First-principles data

With DFT-r2SCAN, we obtain for trigonal Bi1 In1 O6 Te1 [P-31c] a highest phonon frequency of 689 cm-1, a mean phonon frequency of 342 cm-1, a Debye temperature of the mean phonon frequency of 657 K, a widest phonon gap of 14 cm-1, a zero point energy of 63.7 meV/atom and an isochoric specific heat at 298 K of 0.317 J/(g K).
With r2SCAN+U, we obtain for ZnNiSnO4 [Imma] a highest phonon frequency of 666 cm-1, a highest longitudinal phonon frequency at gamma of 666 cm-1, a mean phonon frequency of 353 cm-1, a Debye temperature of the mean phonon frequency of 677 K, a widest phonon gap of 0 cm-1 and a zero point energy of 65.6 meV/atom.